Rb2GeF4 (Cmcm) was studied in r²SCAN, where its conduction-band effective mass equals 1.10 m0.
Within PBEsol, monoclinic Pb3ZrTi2O9 (#6) (+1.6% uniaxial strain along [001]) (remark: doubtful) is found to have a conduction-band effective mass of 0.97 m0.
tetragonal Ag3BiGa2Se6 (#82) was studied in r²SCAN, where its conduction-band effective mass equals 0.64 m0.
β-lithium orthotantalate (#15) (+2% uniaxial strain along [001]) was studied in PBEsol (remark: doubtful), where its conduction-band effective mass equals 1.57 m0.
orthorhombic lead zirconate (#38) (+4.5% shear strain between [100] and [010]) was studied in optB88-vdW, where its conduction-band effective mass equals 0.36 m0.
cubic Na3TeF (#221) (+1.5% biaxial strain in the (001) plane) was studied in PBEsol, where its conduction-band effective mass equals 0.23 m0.
tetragonal Na2ZnSiSe4 (#82) (at 6 GPa) was studied in AM05, where its conduction-band effective mass equals 0.21 m0.
Within r2SCAN+rVV10, ZnGa2TeSe3 (P1) is found to have a conduction-band effective mass of 0.18 m0.
Within r2SCAN+D3(BJ), rhombohedral CaAsS3 (#148) is found to have a conduction-band effective mass of 0.78 m0.
Within r²SCAN, trigonal ordered Mg2Sn0.5Si0.5O4 (#156) is found to have a conduction-band effective mass of 0.45 m0.
Within r²SCAN, trigonal Ac3Mg2VO9 (#164) is found to have a conduction-band effective mass of 2.40 m0.
Within LDA, dry ice (carbon dioxide) is found to have a conduction-band effective mass of 0.74 m0.
Within r2SCAN+rVV10, monoclinic Cs3Sc2PuS6 (#12) is found to have a conduction-band effective mass of 2.60 m0.
changchengite (BiIrS) was studied in r²SCAN, where its conduction-band effective mass equals 0.46 m0.
Within HISS, monoclinic AcCuF6 (#12) (remark: doubtful) is found to have a conduction-band effective mass of 3.18 m0.
cubic aluminum nitride (#216) (+3% shear strain between [110] and [001]) was studied in PBEsol (remark: doubtful), where its conduction-band effective mass equals 0.37 m0.
Within r2SCAN+rVV10, ScInCl6 (C2) is found to have a conduction-band effective mass of 3.00 m0.
Within r²SCAN, trigonal SnMn2F6 (#162) is found to have a conduction-band effective mass of 0.63 m0.
monoclinic Ba2Cd2Sb3 (#12) was studied in r2SCAN+rVV10, where its conduction-band effective mass equals 0.25 m0.
Within r2SCAN+rVV10, monoclinic ordered PbBr1.5Cl0.5 (#12) is found to have a conduction-band effective mass of 0.76 m0.
hexagonal PbMgSeTe (#186) was studied in PBEsol, where its conduction-band effective mass equals 0.32 m0.
Within r²SCAN, orthorhombic Ca2PdO4 (#65) is found to have a conduction-band effective mass of 1.38 m0.
Within r²SCAN, rhombohedral Pm6WO12 (#148) is found to have a conduction-band effective mass of 9.40 m0.
Within r2SCAN+rVV10, orthorhombic RbSi3As3 (#55) is found to have a conduction-band effective mass of 0.38 m0.
tetragonal CmVO4 (#141) was studied in r²SCAN, where its conduction-band effective mass equals 1.30 m0.
RbTlO (C2/m) was studied in r2SCAN+rVV10, where its conduction-band effective mass equals 0.41 m0.
Within r²SCAN, Sr2GdSbO6 (P21/c) is found to have a conduction-band effective mass of 0.48 m0.
monoclinic KTiO3 (#12) was studied in HSEsol+SOC, where its conduction-band effective mass equals 1.24 m0.
LiBS2O8 (Pc) was studied in r²SCAN, where its conduction-band effective mass equals 0.68 m0.
orthorhombic cobalt(III) phosphate (#62) was studied in r2SCAN+U, where its conduction-band effective mass equals 15.00 m0.
cubic barium yttrium oxide (#227) was studied in HSE06, where its conduction-band effective mass equals 0.46 m0.
Within r2SCAN+rVV10, orthorhombic C12H6F2N2O4Zn (#43) is found to have a conduction-band effective mass of 10.00 m0.